Computed values

Within r2SCAN+rVV10, the tetragonal TiAl3(001)/rhombohedral YOF(0001) interface (remark: this method failed a lab check: work of separation) is found to have a work of separation of 0.58 J/m².
Within r2SCAN+rVV10, the cubic DyH2(111)/hexagonal Nb4AlC3(0001) interface is found to have a work of separation of 2.45 J/m², a shortest distance across of 1.99 Å and a contact potential of -1.61 eV.
Fm-3m RbBr(110) on Fd-3m MgAl2O4(110) was studied in r2SCAN+rVV10, where its work of separation equals 0.494 J/m², its shortest distance across equals 2.56 Å and its interface dipole equals -1.14 eV.
the tetragonal Cu2ZnSnSe4(100)/tetragonal PbTiO3(100) interface was studied in r2SCAN+rVV10, where its work of separation equals 0.343 J/m², its shortest distance across equals 2.82 Å and its interface dipole equals -0.655 eV.
Within r2SCAN+rVV10, Fm-3m Al(111) on I4/mmm Sr4P2O(001) (remark: this method failed a lab check: work of separation) is found to have a work of separation of 1.19 J/m².
the tetragonal BaTiO3(110)/fluorite CaF2(110) interface was studied in r2SCAN+rVV10, where its work of separation equals 1.14 J/m², its shortest distance across equals 2.24 Å and its interface dipole equals 1.42 eV.
the cubic MgAl2O4(110)/cubic PbTiO3(110) interface, fit 2 was studied in r2SCAN+rVV10, where its work of separation equals 2.88 J/m², its shortest distance across equals 1.84 Å and its interface dipole equals 0.478 eV.
the cubic BP(111)B/trigonal SnS2(0001) interface was studied in r2SCAN+rVV10, where its work of separation equals 0.62 J/m², its shortest distance across equals 1.92 Å and its interface dipole equals -0.46 eV.
Fm-3m TiC(100) on Pmn21 Cu2HgSiS4(010) was studied in r2SCAN+rVV10 (remark: this method failed a lab check: work of separation), where its work of separation equals 0.868 J/m².
Within r2SCAN+rVV10, the orthorhombic Ca3GeO(121)/cubic SrTiO3(110) interface, fit 2 is found to have a work of separation of 1.09 J/m² and a shortest distance across of 2.30 Å.
the hexagonal Ho(10-11)/cubic ScPtSb(110) interface was studied in r2SCAN+rVV10 (remark: this method failed a lab check: work of separation), where its work of separation equals 2.49 J/m².
Within r2SCAN+rVV10, the hexagonal Be(0001)/tetragonal Ni2B(101) interface is found to have a work of separation of 4.24 J/m², a shortest distance across of 2.00 Å and a contact potential of 0.41 eV.
the cubic VN(100)/tetragonal Zr9S2(110) interface was studied in r2SCAN+rVV10, where its work of separation equals 3.11 J/m², its shortest distance across equals 2.05 Å and its contact potential equals 0.20 eV.
P63/mmc MoTe2(0001) on P42/mnm SnO2(100) was studied in r2SCAN+rVV10, where its work of separation equals 0.422 J/m², its shortest distance across equals 3.06 Å and its interface dipole equals -1.17 eV.
Within r2SCAN+rVV10, the cubic AlP(110)/cubic La2Hf2O7(110) interface is found to have a work of separation of 1.18 J/m², a shortest distance across of 1.78 Å and an interface dipole of 1.69 eV.
Within r2SCAN+rVV10, the tetragonal AgInS2(101)/tetragonal ZnGeAs2(101) interface, fit 2 is found to have a work of separation of 0.84 J/m², a shortest distance across of 2.32 Å and an interface dipole of 0.85 eV.
Fm-3m SnTe(110) on P-4m2 Ga2AsP(112) [zincblende (110)] was studied in r2SCAN+rVV10, where its work of separation equals 0.51 J/m², its shortest distance across equals 2.58 Å and its interface dipole equals -0.38 eV.
Within r2SCAN+rVV10, the rhombohedral PdCoO2(01-15)/cubic NaCl(100) interface (remark: this method failed a lab check: work of separation) is found to have a work of separation of 0.550 J/m².
Within r2SCAN+rVV10, I-42d ZnSnP2(100) on I-42d ZnSiAs2(100), fit 3 is found to have a work of separation of 2.32 J/m² and a shortest distance across of 2.26 Å.
the orthorhombic Ag3Sn(100)/orthorhombic BaZnF4(110) interface was studied in r2SCAN+rVV10 (remark: this method failed a lab check: work of separation), where its work of separation equals 0.42 J/m².
Fm-3m Mg2Ge(111) on Fdd2 Ba3P4(010) was studied in r2SCAN+rVV10, where its work of separation equals 0.657 J/m², its shortest distance across equals 2.50 Å and its interface dipole equals 0.641 eV.
F-43m BP(110) on F-43m CdSe(110) was studied in r2SCAN+rVV10, where its work of separation equals 0.65 J/m², its shortest distance across equals 2.06 Å and its interface dipole equals 0.06 eV.
the cubic Si(100)/monoclinic SrAl4O7(110) interface was studied in r2SCAN+rVV10, where its work of separation equals 2.03 J/m², its shortest distance across equals 1.72 Å and its interface dipole equals 2.16 eV.
Within r2SCAN+rVV10, the tetragonal Zr3Te(110)/cubic SrF2(110) interface (remark: this method failed a lab check: work of separation) is found to have a work of separation of 1.07 J/m².
the NiAs-type RhTe(10-10)/tetragonal Zr3Si(110) interface was studied in r2SCAN+rVV10, where its work of separation equals 3.41 J/m², its shortest distance across equals 2.55 Å and its contact potential equals 0.982 eV.
Within r2SCAN+rVV10, P63/mmc Lu(0001) on R-3m KNdTe2(0001) (remark: this method failed a lab check: work of separation) is found to have a work of separation of 0.230 J/m².
the orthorhombic TiGe2(111)/orthorhombic Sc2Te3(001) interface was studied in r2SCAN+rVV10 (remark: this method failed a lab check: work of separation), where its work of separation equals 0.72 J/m².
Within r2SCAN+rVV10, the hexagonal ScAl3C3(0001)/hexagonal WSe2(0001) interface is found to have a work of separation of 1.01 J/m² and a shortest distance across of 2.90 Å.
the cubic NaCl(100)/tetragonal AcOBr(001) interface was studied in r2SCAN+rVV10, where its work of separation equals 0.165 J/m², its shortest distance across equals 3.25 Å and its interface dipole equals -0.251 eV.
Within r2SCAN+rVV10, the orthorhombic CaZrO3(001)/cubic PbTe(110) interface, fit 2 is found to have a work of separation of 0.513 J/m², a shortest distance across of 2.51 Å and an interface dipole of -0.430 eV.
the cubic Sr3SnO(110)/cubic InAs(110) interface was studied in r2SCAN+rVV10 (remark: this method failed a lab check: work of separation), where its work of separation equals 1.00 J/m².
TaN(11−20) (ε-TaN type) with a Cu(001) overlayer was studied in r2SCAN+rVV10, where its work of separation equals 2.08 J/m², its work of adhesion (at most twice the metal's surface energy) equals 2.08 J/m², its contact angle equals 88.2 degrees and its spacing equals 1.88 Å.